First-principles data

- ScNiAl (P6₃/mmc): GGA-PBEsol lowest optical phonon frequency at Γ (imaginary shown as negative) 86.77 1/cm
- Sc₄FeAg₃ (P4/mmm): r²SCAN unscreened Drude plasma energy 4.77 eV, lowest of the three principal unscreened plasma energies 3.97 eV, lowest plasmon energy ħω_pl 11.55 eV, quasi-static Q_LSPR (−ε1/ε2) at 633 nm 0.29, solar absorptance at zero transmittance 42 %, luminous transmittance T_lum for a 10 nm thin film 45 %
- Pb₅SnSe₆ (P3̄m1), (112̄0) biaxial strain, ε∥ = +3%, ε⊥ = 0: GFN1-xTB (tight binding) strain energy 30.72 meV atom⁻¹, ⟨σ∥⟩ (tension positive) 6.080 GPa
- Ta₃WMo₈ (Immm): r²SCAN modulus of rigidity 117 GPa, Young's modulus 305 GPa, lateral contraction ratio ν 0.31, ρ 12.8 g/cm³, modulus of hydrostatic compression 262 GPa, universal anisotropic index 0.20
- Na₂NiS₂ (Cmc2₁): r²SCAN electron effective mass along the a axis 0.36 mₑ, effective electron mass in the c direction 2.1 mₑ, effective electron mass in the b direction 7.9 mₑ
- MoRuGe₄(100) (P2₁/m), 6.3 Å thick film: GGA-PBEsol average DOS within approximately ±0.2 eV of the Fermi level 0.683 states/eV per atom
- hexagonal WS₂(0001) on rhombohedral SnSb₂Te₄(0001): r2SCAN+rVV10 work of separation 0.260 J/m^2, shortest nearest-neighbour distance across the interface 3.48 angstrom, interface dipole potential step ΔV 0.0512 eV
- Ti₂Nb₃Zn₃ (Pmmm): r²SCAN Drude plasma energy ħΩ_p 3.41 eV, √⟨v_F²⟩ 3.36 ×10⁵ m/s, product of electrical resistivity ρ and carrier mean free path λ 15.2 ×10⁻¹⁶ Ω m², lowest free-carrier plasma energy 2.65 eV, highest plasma frequency ωp in any direction 4.10 eV, resistivity–mean free path product along the best axis 10.3 ×10⁻¹⁶ Ω m²
- Nb₃Mo₁₃ (Pm3̄m): r²SCAN CIE L* 82, CIELAB a* 0.00, CIE b* 0.00, CIELAB chroma C* 0.00
- BeCd₂S₃ (I4̄m2): r²SCAN ρ 4.290 g/cm³, average distance from each atom to its closest neighbor 2.356 angstrom, a 3.837 angstrom, lattice parameter c 17.35 angstrom, Be-site bond length averaged over the 4 nearest neighbours 2.197 angstrom
- ScTaMn₂Ni₈ (P4̄m2): r²SCAN magnetic moment 0.83 μ_B/atom
- CaHfGe2O7 (C2): r²SCAN frequency of the highest polar LO mode 919 1/cm